Calculated properties

## hexagonal KPZn in P6<sub>3</sub>/mmc, germanium at the phosphorus position (Ge<sub>P</sub>), site fraction 1/8
RS-DDH results
remark: doubtful
calculated largest energy gap near the Fermi level: 0.909 eV
net spin magnetisation per cell: 0.000 μB
max. atomic spin moment m<sub>s</sub>: 0.000 μB

## Ba5Nb4O15 in P-3m1, Ca substituting for Nb (3-fold site), 1 in 4
WC results
remark: doubtful
calculated largest energy gap near the Fermi level: 1.363 eV
observed: undoped Ba5Nb4O15 (layered perovskite, P-3m1): band gap 3.85 eV

## hexagonal thallium cobalt trichloride in P6<sub>3</sub>/mmc, neutral thallium antisite on the cobalt site (Tl<sub>Co</sub>), periodic cell with 30 atoms
HSE06 hybrid DFT results
remark: doubtful
calculated largest energy gap near the Fermi level: 1.884 eV

## orthorhombic AlGa<sub>2</sub>N<sub>4</sub>Y in Pmm2
GGA-PBEsol results
calculated largest energy gap near the Fermi level: 1.584 eV
calculated energy separation between the highest filled and lowest empty states: 1.584 eV

## orthorhombic SSeTeZn<sub>3</sub> in Imm2, phosphorus at the selenium position (P<sub>Se</sub>), site fraction 1/5
HSE06 hybrid DFT results
calculated largest energy gap near the Fermi level: 1.971 eV
calculated energy separation between the highest filled and lowest empty states: 0.000 eV

## monoclinic Cd<sub>2</sub>S<sub>2</sub>Se<sub>3</sub>Zn<sub>3</sub> in Cm, neutral vacant zinc site (Va<sub>Zn</sub>) (next to 3 S and 1 Se), periodic cell with 30 atoms
DD-r2SCANH results
remark: doubtful: the moment doesn't fit the electron count, so bands are partly filled on this k-mesh
calculated largest energy gap near the Fermi level: 1.881 eV
calculated energy separation between the highest filled and lowest empty states: 0.000 eV
net spin magnetisation per cell: 1 μB
max. atomic spin moment m<sub>s</sub>: 0.255 μB

## Mg2AgF5 in Cmcm, neutral F vacancy (site 3 of 3), 48-atom cell
r2SCAN+D4 results
calculated largest energy gap near the Fermi level: 1.418 eV
calculated energy separation between the highest filled and lowest empty states: 0.268 eV

## orthorhombic H<sub>2</sub>IRbSe in Pmma
HSE06 hybrid DFT results
remark: doubtful: it relaxed to a cell whose proportions differ from the given one's by over 8%
calculated largest energy gap near the Fermi level: 4.545 eV
calculated energy separation between the highest filled and lowest empty states: 4.545 eV

## trigonal Hf<sub>4</sub>S<sub>9</sub>SeZr in P3m1, neutral vacant hafnium site (Va<sub>Hf</sub>) (site 2 of 4), periodic cell with 60 atoms
DD-RSH-CAM results
remark: doubtful: the cell, or its vacuum, may be too small for this result
calculated largest energy gap near the Fermi level: 1.679 eV
calculated energy separation between the highest filled and lowest empty states: 1.679 eV

## monoclinic AsS<sub>2</sub> in P2<sub>1</sub>, gallium at the sulfur position (Ga<sub>S</sub>) (site 3 of 8), site fraction 1/16
r2SCAN meta-GGA results
calculated largest energy gap near the Fermi level: 0.652 eV
calculated energy separation between the highest filled and lowest empty states: 0.374 eV

## Al6As5Sb in C222
vdW-DF-cx results
calculated largest energy gap near the Fermi level: 1.151 eV
calculated energy separation between the highest filled and lowest empty states: 1.151 eV

## monoclinic AgS<sub>2</sub>Y in P2/m
HISS results
calculated largest energy gap near the Fermi level: 3.281 eV
calculated energy separation between the highest filled and lowest empty states: 3.281 eV

## YSc4Al3N8 in R3m
DD-r2SCANH results
calculated largest energy gap near the Fermi level: 1.293 eV
calculated energy separation between the highest filled and lowest empty states: 1.293 eV

## monoclinic ordered Mg<sub>0.875</sub>Zn<sub>0.125</sub>O in Cm, neutral vacant magnesium site (Va<sub>Mg</sub>) (site 6 of 7), periodic cell with 32 atoms
B1WC results
calculated largest energy gap near the Fermi level: 2.412 eV
calculated energy separation between the highest filled and lowest empty states: 1.245 eV
net spin magnetisation per cell: 2 μB
max. atomic spin moment m<sub>s</sub>: 0.544 μB